* Nb12Cu3Pb (space group Fm-3): HSEsol (remark: doubtful: it includes the strain energy of another functional's geometry) energy of mixing from Nb3Cu and Nb3Pb in the Pm-3n structure 38.13 meV/atom